AMSET without the carriers' screening of phonons (r2SCAN's bands fitted to HSE06's, with spin-orbit coupling) run on Bi₃SbSe₆ (space group P2₁/m) finished: mobility of electrons at 600 K by AMSET = 16 cm²/(V s), peak power factor with electrons at 600 K by AMSET = 4.5 μW/(cm K²), Seebeck coefficient with 10¹⁹ electrons per cm³ at 600 K by AMSET = -328 μV/K, peak figure of merit with electrons at 600 K for an assumed lattice = 0.24, mobility of electrons at 600 K by AMSET along the second-best axis = 13 cm²/(V s), rate at which polar phonons scatter electrons in the pure crystal at 600 K = 194.6 per ps